HSE06 gives CaInLa₂S (space group P4/mmm) a unit cell volume (Z = 1) of 161.8 Å³.

r²SCAN+rVV10 gives Ba₃S₇Ta₂ (space group I4/mmm) a unit cell volume of 586.1 Å³, a number of formula units Z of 2 and a volume per atom of 24.42 Å³.

r²SCAN+rVV10 predicts that 3R-Fe₂Ga₂S₅ has a unit cell volume (hexagonal axes) of 511.9 Å³, a number of atoms in the cell of 27 and a volume per atom of 18.96 Å³.

HSE06+D3 gives Bi₃InTe₆ (space group R3m) a unit cell volume (hexagonal axes, 30 atoms) of 947.7 Å³.

r2SCAN gives Cu₂Mg₂Pd₃ (space group C2/m) a unit cell volume (Z = 2) of 202.3 Å³ and a volume per atom of 14.45 Å³.

PBE predicts that AsBiO₆Sr₂ (space group Cmc2₁) has a unit cell volume of 688.0 Å³, a number of formula units Z of 4 and a volume per atom of 17.20 Å³.

r2SCAN gives Co₃Ta₂V (space group P6₃/mmc) a unit cell volume (12 atoms) of 155.4 Å³.

r2SCAN predicts that O₇V₃ (space group I4/mmm) has a unit cell volume of 694.8 Å³ and a number of formula units Z of 6.

MACE-MPA-0 (machine-learned potential) predicts that GePt₂Si (space group Pmn2₁) has a unit cell volume (8 atoms) of 127.7 Å³.

SOGGA11 gives BiPSr₂Zn (space group Cmc2₁) a unit cell volume (20 atoms) of 621.8 Å³ and a volume per atom of 31.09 Å³.

r2SCAN predicts that La₈Sr (space group I4/mmm) has a unit cell volume of 696.1 Å³, a number of atoms in the cell of 18 and a volume per atom of 38.67 Å³.

HSE06 gives La12BiNb3O28 (space group Pm) a unit cell volume (44 atoms) of 669.7 Å³.